Simulation summary

When Pd2PuO6 [No. 162] is calculated with HSE06, the calculated band gap is 2.77 eV.
We ran r²SCAN with spin–orbit coupling on valence-band holes in MgTa2S4 [No. 44] (remark: The undoped crystal's own electrons and holes change the coefficient by 10 μV/K or more up to 10¹⁸ per cm³ at 300 K, up to 10¹⁹ at 600 K and up to 10²⁰ at 900 K, and the second set's often at heavier doping and lower temperature too. Those values, of which some even have their sign reversed, hang on the gap, and on giving electrons and holes the same relaxation time. r2SCAN usually makes a gap too narrow. HSE06 gives these bands a gap of 0.48 eV) and found that its S (600 K, doping 1e+18 cm⁻³) is -42 uV/K, its S (600 K, doping 1e+19 cm⁻³) is 174 uV/K, its S (600 K, doping 1e+20 cm⁻³) is 156 uV/K and its S (600 K, doping 1e+21 cm⁻³) is 62 uV/K.
When BiZnCoO5 [P21/c] is calculated with r²SCAN+U shifted to the HSE06 gap, the long-wavelength index of refraction is 2.26, the electronic part of the relative permittivity (ε_el) is 5.11, the index of refraction at 589 nm is 2.57, the static electronic birefringence is 0.223, the birefringence at a wavelength of 589 nm is 0.338 and the direct absorption onset at α = 1 μm⁻¹ is 2.05 eV.
When Zr5Si2Bi2 [No. 64] is calculated with r²SCAN, the cell volume per atom is 21.6 Å^3/atom.
When La2Pt4Zn3Al [No. 115] is calculated with r²SCAN (remark: metallic, and in good metals electrons carry most of the heat), the Pugh's ratio B/G is 4.53, the compressional wave velocity is 3.77 km/s, the shear sound velocity is 1.56 km/s, the mean acoustic wave velocity is 1.76 km/s, the Debye temp. is 196 K and the κ_min is 0.53 W/(m·K).
When Sr2S [P4/nmm] is calculated with r²SCAN+rVV10, the ΔE_hull is 76 meV per atom, the cohesive energy of the solid is 3.91 eV atom⁻¹ and the density is 3.16 g/cm^3.
When PtTeS/TiNBr bilayer is calculated with r²SCAN+rVV10, the binding energy per unit area is 12.22 meV/Å^2, the interlayer distance is 3.379 angstrom and the interfacial dipole step ΔV is 0.112 eV.
We ran r²SCAN+rVV10 on Sr2Au2Bi [No. 127] and found that its Im ε_inter at ħω = 3 eV is 7.1 and its Im ε_inter at ħω = 5 eV is 5.5.
When BaPtAs2 [No. 63] is calculated with G0W0 from HSE06 with spin-orbit coupling, the E_inv (G0W0, negative for inverted bands) is 0.50 eV and the energy margin of the topological classification (G0W0) is 0.50 eV.
When Y4FeRuNi2 [No. 139] (under biaxial strain of -2.25% in the (110) plane, other dimensions fixed) is calculated with r²SCAN+rVV10, the mean density of states in a window of roughly ±0.2 eV centred on E_F is 0.378 states/eV per atom, the strain energy is 15.18 meV per atom and the mean biaxial stress (tension positive) is -6.029 GPa.
When PH4Br [No. 129] (shear strain of +3% between the [100] and [001] directions) is calculated with HSE06+D3, the calculated E_g^dir is 5.455 eV, the strain energy is 0.409 meV per atom and the shear stress component is 0.327 GPa.
We ran r²SCAN+SOC on AlSi5Mo2Ru4 [No. 139] and found that its cell volume per atom is 12.9 Å^3/atom.
When SrRu2S4O2 [No. 5] (under biaxial strain of +2% in the (001) plane, other dimensions fixed) is calculated with r²SCAN, the frequency of the lowest Γ-point optical mode (negative values denote imaginary frequencies) is 51.53 cm⁻¹.
We ran r²SCAN on MoMnPd4 [No. 123] and found that its stiffness matrix element C11 is 322 GPa, its stiffness matrix element C12 is 86.7 GPa, its stiffness matrix element C13 is 147 GPa, its stiffness matrix element C33 is 260 GPa, its stiffness matrix element C44 is 100 GPa and its stiffness matrix element C66 is 45.4 GPa.
When RaNbO3 [No. 221] is calculated with r²SCAN, the N(E_F) with SOC is 0.26 per eV per atom.
We ran r²SCAN on La4CoAg [No. 15] and found that its average spin moment m_s per Co site including the moments it induces is 0.68 μB.
We ran r²SCAN with HSE06 band edges on Au3Nb/HfO2 (remark: a learned potential made the glass; doubtful) and found that its Schottky barrier to the valence band is 3.272 eV.
We ran r²SCAN+U on Sr2GdCu2GaO7 [No. 46] and found that its absolute value of eQV_zz/h at the gadolinium nucleus is 212 MHz, its max. NQR freq. (Gd) is 107 MHz, its main component V_zz of the EFG tensor at Cu is -10.3 ×10²¹ V/m², its Cu-site field-gradient asymmetry parameter is 0.05, its absolute value of eQV_zz/h at the copper nucleus is 55.0 MHz and its max. NQR freq. (Cu) is 27.5 MHz.
When Rb3Ti3P7S25 [No. 173] is calculated with r²SCAN+rVV10, the Pugh's ratio B/G is 2.44, the compressional wave velocity is 3.21 km/s, the shear sound velocity is 1.65 km/s, the mean acoustic wave velocity is 1.85 km/s, the Debye temp. is 186 K and the κ_min is 0.41 W/(m·K).
When a H interstitial defect (H_{i}) in KNa2YSi6O15 [No. 74] (at the chemical potential limit most favorable to the defect) is calculated with r²SCAN with HSE06 band edges, the formation energy (E_F = E_g/2) is 1.27 eV.
We ran r²SCAN on Na3Rh2VS6 [No. 12] and found that its formation energy per atom is -1.05 eV atom⁻¹.
When ordered CaAuAs0.5Sb0.5 [No. 156] (+1% isotropic strain within the (0001) plane) is calculated with r²SCAN, the mean density of states in a window of roughly ±0.2 eV centred on E_F is 0.066 states/eV per atom, the strain energy is 2.945 meV per atom and the mean biaxial stress (tension positive) is 1.963 GPa.
We ran EAM (force field) on the (110) surface of Ti3Mo2Al [No. 123] (9.1 Å thin film) and found that its specific surface energy is 1.49 J/m2.
We ran r²SCAN on CaSbO2I [No. 63] and found that its main component V_zz of the EFG tensor at Ca is 2.16 ×10²¹ V/m², its Ca-site field-gradient asymmetry parameter is 0.27, its absolute value of eQV_zz/h at the calcium nucleus is 2.13 MHz, its max. NQR freq. (Ca) is 0.454 MHz, its main component V_zz of the EFG tensor at Sb is -24.3 ×10²¹ V/m² and its Sb-site field-gradient asymmetry parameter is 0.18.
We ran r²SCAN on Ta2MnNi6Ga3 [I4/mmm] (remark: the magnetic order is undecided) and found that its net magnetic moment μ is 0.39 Bohr magnetons per atom.
When a film of cubic LaRu2(111) on rhombohedral TeO3(01-12) is calculated with r²SCAN+rVV10, the shortest film–substrate distance is 2.10 angstrom and the interface dipole barrier is -5.04 eV.
We ran r²SCAN+U+rVV10 on InVI2F [P4/mmm] and found that its ΔE_hull is 131 meV per atom, its density is 5.35 g/cm^3 and its SOC-corrected formation energy is -1.195 eV atom⁻¹.
When orthorhombic ZnSiN2 [No. 33] is calculated with r²SCAN, the formation energy per atom is -0.97 eV atom⁻¹.
We ran r²SCAN on RbGdW2O8 [No. 15] (at 300 kelvin) and found that its lattice thermal conductivity along the a axis is 2.6 W/(m·K), its lattice thermal conductivity along [010] is 2.5 W/(m·K) and its lattice part of the thermal conductivity along c is 3.4 W/(m·K).
When LaGdZr2O7 [No. 74] is calculated with r²SCAN, the ΔE_hull is 12 meV per atom, the cohesive energy of the solid is 7.34 eV atom⁻¹ and the density is 6.41 g/cm^3.
We ran BEEF-vdW on Ir substituting for Mg in MgO2 [Pa-3] (1 in 8) and found that its energy of substitution is 6.33 eV.
When Sr2Ni15Zn2 [No. 166] is calculated with r²SCAN, the plasma energy ħω_p is 3.02 eV, the RMS Fermi velocity is 2.08 ×10⁵ m/s, the figure of merit ρ_0λ is 16.4 ×10⁻¹⁶ Ω m², the ω_p,min is 2.84 eV, the maximum Drude plasma frequency is 3.11 eV and the figure of merit ρλ along the optimal transport axis is 16.3 ×10⁻¹⁶ Ω m².